Formula & Space group & Case & Theory & Remark & Result \\
\hline
Al(OH)2I·2H2O & C2/c & - & r²SCAN+rVV10 & - & density of states effective mass for electrons 0.39 m_0; conduction-band effective DOS at 300 K 6.1e+18 cm^-3; spacing of the two lowest CBs 1.69 eV; mh* 10 m_0; density of states effective mass of holes 13 m_0; 300 K effective density of valence-band states NV 1.1e+21 cm^-3 \\
TbLiSe2 & R-3m, no. 166 & Se monovacancy, Δμ at the growth limit of lowest defect ΔHf & r²SCAN with HSE06 band edges & - & E_form (EF at midgap) 0.24 eV \\
ordered Hf2Sn0.5Ge0.5 & P4/mcc, no. 124 & - & r2SCAN & - & reflectance at a wavelength of 450 nm 46 %; reflectance at a wavelength of 550 nm 45 %; reflectance at a wavelength of 633 nm 46 %; reflectance at a wavelength of 650 nm 46 % \\
C7H11Cl4N2Sb & C2/c & - & r²SCAN+rVV10 & - & Pugh's ductility index (B/G) 3.50; speed of longitudinal sound waves 3.13 km/s; transverse sound velocity 1.42 km/s; average speed of sound 1.60 km/s; Debye temperature θD 207 K; amorphous limit of the lattice thermal conductivity 0.63 W m⁻¹ K⁻¹ \\
Mn4Hf3Ge4 & Immm, no. 71 & - & r2SCAN & - & magnitude of the Hf spin magnetic moment with spin-orbit coupling 0.19 μ_B; magnitude of the Mn spin magnetic moment with spin-orbit coupling 3.14 μ_B \\
Sr4Al2O8 & P1, no. 1 & - & r2SCAN & - & mass per unit volume 4.09 g/cm^3; energy above the convex hull of competing phases 106 meV atom⁻¹; energy of cohesion 5.52 eV per atom \\
AcH(CN2) & Cmcm, no. 63 & - & r2SCAN & - & electron effective mass 0.88 m_0 \\
PtSeS & C2/m, no. 12 & - & r²SCAN+rVV10 & - & hole eff. mass (19° from [101]) 0.85 m_0; b-axis hole mass mh,b 1.2 m_0; hole eff. mass (15° from [10−1]) 2.1 m_0 \\
paralaurionite (lead hydroxide chloride) & - & F replacing O & r²SCAN+rVV10 with HSE06 band edges & further charges may be stable & (+/-) transition level above the valence band 2.85 eV; (+/-) transition level below the conduction band 0.93 eV \\
β-Al0.75In0.25GaO3/β-(Al0.75Ga0.25)2O3 heterojunction on a (010) β-Al0.5Ga1.5O3 substrate & - & - & a dielectric-dependent hybrid+SOC & - & CBM of β-(Al0.75Ga0.25)2O3 relative to β-Al0.75In0.25GaO3 0.988 eV; calculated band gap of β-Al0.75In0.25GaO3 5.61 eV; calculated band gap of β-(Al0.75Ga0.25)2O3 6.78 eV \\
amorphous Hf34Al31Si29La6 oxynitride with 13% N & - & - & r2SCAN & a learned potential made the glass & ε(0) 11.787 \\
MoDyO4Br & P-1, no. 2 & - & r2SCAN & - & elastic modulus c44 11.9 GPa; elastic modulus c55 29.2 GPa; elastic modulus c66 13.5 GPa; elastic modulus c14 -8.9 GPa; elastic modulus c15 10.1 GPa; elastic modulus c16 11.9 GPa \\
ordered Cd0.5Zn0.5S & R3m, no. 160 & - & MVS & - & calculated bandgap 2.40 eV \\
Na3BiO(OH)4·2H2O & P-1 & electrons & HSE06+SOC & - & maximum power factor per unit relaxation time (PF/τ) at 300 K 6.1 ×10¹⁰ W/(m K² s); maximum power factor per unit relaxation time (PF/τ) at 600 K 7.6 ×10¹⁰ W/(m K² s); maximum power factor per unit relaxation time (PF/τ) at 900 K 7.1 ×10¹⁰ W/(m K² s) \\
In2Sb2Se3Te3 & P2/m & - & r²SCAN+D3(BJ) & - & density of states within about 0.2 eV of the Fermi energy 0.272 states/eV per atom \\
BiYRa2O6 & C2/m, no. 12 & - & LDA & doubtful & electron effective mass 0.47 m_0 \\
Ga2Co4La2Ca & C2/m, no. 12 & - & r2SCAN & - & elastic shear modulus 27.0 GPa; Young's modulus of elasticity 72.2 GPa; ν 0.34; mass per unit volume 6.42 g/cm^3; bulk modulus (K) 72.5 GPa; elastic anisotropy index Aᵁ 2.2 \\
Mn2CrNb3 & P4/mmm, no. 123 & - & r2SCAN & - & MFA critical temperature Tc 429 K; Curie–Weiss temperature 395 K \\
Sc2CoPt3Ag2 & Fmmm & - & r²SCAN+rVV10 & - & density of states within about 0.4 eV of the Fermi energy 0.294 states/eV per atom; electron spin polarization in an energy window around EF -28.36 %; largest local magnetic moment (spin contribution) 1.580 μ_B \\
InCdAgSe3 & Cm, no. 8 & - & r²SCAN+rVV10 & - & magnetization M 0.00 μB per atom \\
Cu3Ni & Pm-3m, no. 221 & - & r2SCAN & - & mass per unit volume 9.30 g/cm^3; energy above the convex hull of competing phases 32 meV atom⁻¹; energy of cohesion 4.05 eV per atom; density of states at the Fermi energy 0.47 per eV per atom \\
ScCaSrO3Cl & P4/nmm, no. 129 & - & r²SCAN+rVV10 & - & cell volume per atom 15.7 Å³/atom \\
FeBaO6I & P312, no. 149 & neutral O monovacancy, 27 atoms per supercell, pure elements as reference & r2SCAN & not the ground state & energy of formation 1.97 eV \\
PaNaCsCl6 & P-31c, no. 163 & - & r²SCAN+rVV10 & has imaginary modes; without LO-TO splitting & top zone-centre optical mode 299 cm⁻¹ \\